Computed values

amorphous Si51Ge25Sr24 oxide by r2SCAN+rVV10 (remark: a learned potential made the glass) -> vibrational entropy at 300 K 2.14 k_B per atom, zero-point energy 87.4 meV/atom
TiMoCo3Pt3 in P-4m2, -2.25% biaxial strain in the (001) plane, other dimensions held by PBEsol+DMFT -> electronic heat capacity coefficient γ 47.024 mJ/(mol K²)
monoclinic VGaO4 in Cc, monoclinic by a learned potential, harmonic, at constant volume, without any electrons' part, on a structure that the potential relaxed and DFT didn't -> harmonic heat capacity at 298 K by a learned potential 106.2 J/(mol K)
monoclinic Bi2AuSr4Sb2 in C2/m, monoclinic by r2SCAN+rVV10 -> energy above hull 114 meV/atom, cohesive energy 3.41 eV/atom, states at Fermi level 0.09 per eV per atom, unenhanced Sommerfeld coefficient 1.80 mJ/(mol K²), density 6.41 g/cm³, formation energy with spin-orbit coupling -0.930 eV/atom
rhombohedral CrI3 by r2SCAN+U+rVV10 -> isochoric heat capacity (50 K) 49.2 J/(mol K), isochoric heat capacity (100 K) 76.8 J/(mol K), isochoric heat capacity (200 K) 92.4 J/(mol K), isochoric heat capacity (298 K) 96.4 J/(mol K), isochoric heat capacity (600 K) 98.8 J/(mol K), isochoric heat capacity (1000 K) 99.6 J/(mol K)
rhombohedral Ni4Mo in R-3m, rhombohedral by PBEsol+DMFT -> electronic heat capacity coefficient γ 62.80 mJ/(mol K²)
orthorhombic Gd2SrO4 in Pnma, orthorhombic by r²SCAN -> density at 300 K 7.21 g/cm³, static bulk modulus 101 GPa, bulk modulus at 0 K 101 GPa, bulk modulus at 300 K 101 GPa, heat capacity at constant pressure at 300 K 152.6 J/(mol K), specific heat at 300 K 0.327 J/(g K)
orthorhombic Cu4TeS3 in Pmn2_1, orthorhombic by r²SCAN -> energy above hull 36 meV/atom, cohesive energy 3.54 eV/atom, states at Fermi level 0.69 per eV per atom, unenhanced Sommerfeld coefficient 12.96 mJ/(mol K²), density 5.26 g/cm³, formation energy with spin-orbit coupling -0.210 eV/atom
tetragonal PtCrTa6 in I4/mmm, tetragonal by r²SCAN -> energy above hull 113 meV/atom, cohesive energy 7.26 eV/atom, states at Fermi level 0.58 per eV per atom, unenhanced Sommerfeld coefficient 10.88 mJ/(mol K²), density 16.42 g/cm³, formation energy with spin-orbit coupling -0.154 eV/atom
orthorhombic Ba5P2O2 in Ima2, orthorhombic by r2SCAN+rVV10 -> isochoric heat capacity (50 K) 95.4 J/(mol K), isochoric heat capacity (100 K) 157.5 J/(mol K), isochoric heat capacity (200 K) 199.8 J/(mol K), isochoric heat capacity (298 K) 212.4 J/(mol K), isochoric heat capacity (600 K) 221.4 J/(mol K), isochoric heat capacity (1000 K) 223.2 J/(mol K)
Sr2GaZrS5 in Cmc21 by r²SCAN -> energy above hull 73 meV/atom, cohesive energy 4.80 eV/atom, states at Fermi level 0.22 per eV per atom, unenhanced Sommerfeld coefficient 4.59 mJ/(mol K²), density 3.98 g/cm³
CaLaAuCu in F-43m by PBEsol -> lowest optical phonon at the zone centre (negative if imaginary) 53.89 cm⁻¹, mean linear thermal expansion coefficient at 300 K 14.75 10⁻⁶/K, mean Grüneisen parameter at 300 K 1.559, heat capacity at constant pressure at 300 K 101.56 J/(mol K), entropy at 298.15 K 191.76 J/(mol K)
orthorhombic Mn2LaB6 in Immm, orthorhombic by r²SCAN -> energy above hull 30 meV/atom, cohesive energy 5.81 eV/atom, states at Fermi level 0.25 per eV per atom, unenhanced Sommerfeld coefficient 5.22 mJ/(mol K²), density 5.99 g/cm³
tetragonal CuPdAs in I4mm, tetragonal by r²SCAN -> energy above hull 131 meV/atom, cohesive energy 3.73 eV/atom, states at Fermi level 0.38 per eV per atom, unenhanced Sommerfeld coefficient 2.67 mJ/(mol K²), density 9.28 g/cm³
amorphous Si74H20N6 (ρ = 2.265 g/cm³) by r2SCAN+rVV10 (remark: a learned potential made the glass) -> vibrational entropy at 300 K 2.02 k_B per atom, zero-point energy 94.5 meV/atom
monoclinic Ba3Ge2Si2 in C2/m, monoclinic by r²SCAN -> energy above hull 58 meV/atom, cohesive energy 3.86 eV/atom, states at Fermi level 0.32 per eV per atom, unenhanced Sommerfeld coefficient 5.25 mJ/(mol K²), density 4.74 g/cm³
SrNiAl9 in P63/mmc by r²SCAN -> energy above hull 5 meV/atom, cohesive energy 3.79 eV/atom, states at Fermi level 0.28 per eV per atom, unenhanced Sommerfeld coefficient 7.3 mJ/(mol K²), density 3.26 g/cm³
triclinic BiAgP2S6 in P-1, triclinic by r2SCAN+rVV10 -> isochoric heat capacity (50 K) 69 J/(mol K), isochoric heat capacity (100 K) 130 J/(mol K), isochoric heat capacity (200 K) 190 J/(mol K), isochoric heat capacity (298 K) 216 J/(mol K), isochoric heat capacity (600 K) 240 J/(mol K), isochoric heat capacity (1000 K) 246 J/(mol K)
orthorhombic IrCoTa in Pmmm, orthorhombic by PBEsol+DMFT -> electronic heat capacity coefficient γ 4.611 mJ/(mol K²)
tetragonal PdScY2 in P4/mmm, tetragonal by r²SCAN -> energy above hull 98 meV/atom, cohesive energy 4.49 eV/atom, states at Fermi level 0.77 per eV per atom, unenhanced Sommerfeld coefficient 7.24 mJ/(mol K²), density 5.34 g/cm³
trigonal FeY6Si2S14 in P3, trigonal by harmonic phonons (r2SCAN, with PBEsol+U's Born charges) -> ratio of the lowest phonon gap's upper edge to its lower (1 if there is no gap) by r2SCAN 1.19, zero-point energy by r2SCAN 42.2 meV per atom, vibrational entropy at 298 K by r2SCAN 642 J/(mol K), harmonic heat capacity at 298 K by r2SCAN 511 J/(mol K)
In4AlSb5 in I-4m2 by r²SCAN -> lowest optical phonon at the zone centre (negative if imaginary) 36.31 cm⁻¹, mean linear thermal expansion coefficient at 300 K 4.796 10⁻⁶/K, mean Grüneisen parameter at 300 K 0.566, heat capacity at constant pressure at 300 K 239.6 J/(mol K), entropy at 298.15 K 420.8 J/(mol K)
triclinic V2Si4O11 in P-1, triclinic by r2SCAN+U -> isochoric heat capacity (50 K) 29 J/(mol K), isochoric heat capacity (100 K) 95 J/(mol K), isochoric heat capacity (200 K) 201 J/(mol K), isochoric heat capacity (298 K) 269 J/(mol K), isochoric heat capacity (600 K) 364 J/(mol K), isochoric heat capacity (1000 K) 400 J/(mol K)
tetragonal YB4 in P4/mbm, tetragonal by r2SCAN, harmonic, at constant volume -> harmonic heat capacity at 298 K by r2SCAN 71.0 J/(mol K)
hexagonal CuErGe in P6_3mc, hexagonal by r²SCAN -> energy above hull 0.0 meV/atom, states at Fermi level 0.12 per eV per atom, unenhanced Sommerfeld coefficient 0.87 mJ/(mol K²), density 9.24 g/cm³
monoclinic MoP2 in C2/m, monoclinic, P = 12 GPa by PBEsol+DMFT -> electronic heat capacity coefficient γ 1.443 mJ/(mol K²)
rhombohedral Al4Rh2Ni in R-3m, rhombohedral by r²SCAN -> energy above hull 50 meV/atom, cohesive energy 5.14 eV/atom, states at Fermi level 0.26 per eV per atom, unenhanced Sommerfeld coefficient 4.34 mJ/(mol K²), density 6.25 g/cm³
Cr3S4 in R-3 by PBEsol+DMFT -> electronic heat capacity coefficient γ 15.330 mJ/(mol K²)
cubic ZnRh2Hf in Fm-3m, cubic, in the unit cell of HfAu2Zn by PBEsol+DMFT -> electronic heat capacity coefficient γ 3.484 mJ/(mol K²)
tetragonal CuAg3 in P4/mmm, tetragonal by PBEsol -> lowest optical phonon at the zone centre (negative if imaginary) 88.96 cm⁻¹, mean linear thermal expansion coefficient at 300 K 16.69 10⁻⁶/K, mean Grüneisen parameter at 300 K 2.415, heat capacity at constant pressure at 300 K 100.76 J/(mol K), entropy at 298.15 K 158.92 J/(mol K)
tetragonal FeMnNbSc in P4_2/mmc, tetragonal by PBEsol+DMFT -> electronic heat capacity coefficient γ 18.992 mJ/(mol K²)
NaCl-type SnSe by PBEsol -> mean linear thermal expansion coefficient at 300 K 20.23 10⁻⁶/K, mean Grüneisen parameter at 300 K 2.323, heat capacity at constant pressure at 300 K 51.06 J/(mol K), entropy at 298.15 K 93.80 J/(mol K) [experiment: SnSe (Pnma): standard entropy 86.2 J/(mol K) (298 K); SnSe (orthorhombic, Pnma): heat capacity 12.7 cal/(mol K) (300 K)]